Simulation summary

compound, space group, case, functional, remark, result
Ca1 F6 Pd1, "R3̄, No. 148", positive charge carriers (holes), r2SCAN + SOC, "The holes are so heavy that they may hop rather than move in bands, which the calculation assumes", maximum S²σ/τ at room temperature 10 ×10¹⁰ W/(m K² s); maximum S²σ/τ at 600 K 8.7 ×10¹⁰ W/(m K² s); maximum S²σ/τ at 900 K 8.1 ×10¹⁰ W/(m K² s)
B6 C1 Li1, "Amm2, No. 38", n-type carriers, r2SCAN + SOC, -, maximum S²σ/τ at room temperature 2.6 ×10¹⁰ W/(m K² s); maximum S²σ/τ at 600 K 7.2 ×10¹⁰ W/(m K² s); maximum S²σ/τ at 900 K 13 ×10¹⁰ W/(m K² s)
Ba2 O6 Sr1 Te1, "R3̄, No. 148", positive charge carriers (holes), r2SCAN + SOC, -, maximum S²σ/τ at room temperature 24 ×10¹⁰ W/(m K² s); maximum S²σ/τ at 600 K 30 ×10¹⁰ W/(m K² s); maximum S²σ/τ at 900 K 34 ×10¹⁰ W/(m K² s)
LiLa2NbO6, P21/c, holes, r2SCAN + SOC, -, maximum S²σ/τ at room temperature 20 ×10¹⁰ W/(m K² s); maximum S²σ/τ at 600 K 19 ×10¹⁰ W/(m K² s); maximum S²σ/τ at 900 K 19 ×10¹⁰ W/(m K² s)
NaGaO2, Pna21, electrons, HSE06 + SOC, -, maximum S²σ/τ at room temperature 2.6 ×10¹⁰ W/(m K² s); maximum S²σ/τ at 600 K 7.1 ×10¹⁰ W/(m K² s); maximum S²σ/τ at 900 K 13 ×10¹⁰ W/(m K² s)
Be1 P2, "P4₁2₁2, No. 92", positive charge carriers (holes), HSE06 + SOC, -, maximum S²σ/τ at room temperature 9.9 ×10¹⁰ W/(m K² s); maximum S²σ/τ at 600 K 25 ×10¹⁰ W/(m K² s); maximum S²σ/τ at 900 K 42 ×10¹⁰ W/(m K² s)
cubic CeO₂, -, n-type carriers, r2SCAN + SOC, "The electrons are so heavy that they may hop rather than move in bands, which the calculation assumes", maximum S²σ/τ at room temperature 25 ×10¹⁰ W/(m K² s); maximum S²σ/τ at 600 K 23 ×10¹⁰ W/(m K² s); maximum S²σ/τ at 900 K 20 ×10¹⁰ W/(m K² s)
S3 Se1 Sn1 Sr2, "Ama2, No. 40", positive charge carriers (holes), r2SCAN + SOC, -, maximum S²σ/τ at room temperature 6.7 ×10¹⁰ W/(m K² s); maximum S²σ/τ at 600 K 12 ×10¹⁰ W/(m K² s); maximum S²σ/τ at 900 K 13 ×10¹⁰ W/(m K² s)
Ag1 Ba1 S1 Sc1 Se2, "Cmcm, No. 63", positive charge carriers (holes), HSE06 + SOC, -, peak thermoelectric power factor per relaxation time at room temperature for a thermopower magnitude of 100 μV/K or more 3.7 ×10¹⁰ W/(m K² s)
Ag2SnSe3, Imm2, electrons, r2SCAN + SOC, "The undoped crystal's own electrons and holes change the coefficient by 10 μV/K or more up to 10¹⁹ per cm³ at 300 K, up to 10²⁰ at 600 K and up to 10²⁰ at 900 K, and the second set's often at heavier doping and lower temperature too. Those values hang on the overlap, and on giving electrons and holes the same relaxation time. r2SCAN can close a real gap", peak thermoelectric power factor per relaxation time at 600 K for a thermopower magnitude of 100 μV/K or more 17 ×10¹⁰ W/(m K² s)
ordered Sr₀.₅Ca₁.₅Sn, "Pmc2₁, No. 26", n-type carriers, r2SCAN + SOC, "The undoped crystal's own electrons and holes change the coefficient by 10 μV/K or more up to 10¹⁸ per cm³ at 600 K and up to 10¹⁹ at 900 K, and the second set's often at heavier doping and lower temperature too. Those values hang on the gap, and on giving electrons and holes the same relaxation time. r2SCAN usually makes a gap too narrow. HSE06 gives these bands a gap of 0.57 eV", maximum S²σ/τ at room temperature 8.4 ×10¹⁰ W/(m K² s); maximum S²σ/τ at 600 K 26 ×10¹⁰ W/(m K² s); maximum S²σ/τ at 900 K 44 ×10¹⁰ W/(m K² s)
Mg1 S4 Ta2, "Imm2, No. 44", positive charge carriers (holes), HSE06 + SOC, -, maximum S²σ/τ at room temperature 4.1 ×10¹⁰ W/(m K² s); maximum S²σ/τ at 600 K 15 ×10¹⁰ W/(m K² s); maximum S²σ/τ at 900 K 31 ×10¹⁰ W/(m K² s)
Ag1 P1 Se1, "Pnma, No. 62", positive charge carriers (holes), HSE06 + SOC, -, maximum S²σ/τ at room temperature 4.4 ×10¹⁰ W/(m K² s); maximum S²σ/τ at 600 K 11 ×10¹⁰ W/(m K² s); maximum S²σ/τ at 900 K 18 ×10¹⁰ W/(m K² s)
CsYCdSe3, Cmcm, electrons, HSE06 + SOC, -, maximum S²σ/τ at room temperature 7.8 ×10¹⁰ W/(m K² s); maximum S²σ/τ at 600 K 22 ×10¹⁰ W/(m K² s); maximum S²σ/τ at 900 K 38 ×10¹⁰ W/(m K² s)
GaNbO4, C2/m, holes, r2SCAN + SOC, -, maximum S²σ/τ at room temperature 20 ×10¹⁰ W/(m K² s); maximum S²σ/τ at 600 K 35 ×10¹⁰ W/(m K² s); maximum S²σ/τ at 900 K 42 ×10¹⁰ W/(m K² s)
C₂₀H₁₂FeN₈Pt, "P1̄, No. 2", n-type carriers, r2SCAN + SOC, "The undoped crystal's own electrons and holes change the coefficient by 10 μV/K or more up to 10¹⁸ per cm³ at 900 K, and the second set's often at heavier doping and lower temperature too. Those values hang on the gap, and on giving electrons and holes the same relaxation time. r2SCAN usually makes a gap too narrow; The electrons are so heavy that they may hop rather than move in bands, which the calculation assumes", maximum S²σ/τ at room temperature 2.1 ×10¹⁰ W/(m K² s); maximum S²σ/τ at 600 K 1.3 ×10¹⁰ W/(m K² s); maximum S²σ/τ at 900 K 1.0 ×10¹⁰ W/(m K² s)